Computed values

Ru5Co2 in R-3m / PBEsol / B0 299 GPa
Ca2LaAl9 in R-3m / r2SCAN / B0 68 GPa